Calculated properties

PtSrZn2 (R-3m, No. 166), on the lattice of SrPtAl2 by HISS → density of states within about 0.2 eV of the Fermi energy 0.383 states/eV per atom, average vF 7.343 10⁵ m/s
PtPd3P (C2/m), -1% biaxial strain in the (001) plane by DFT (PBEsol) → density of states within about 0.2 eV of the Fermi energy 0.425 states/eV per atom, strain energy 3.497 meV/atom, mean biaxial stress (tension positive) -3.643 GPa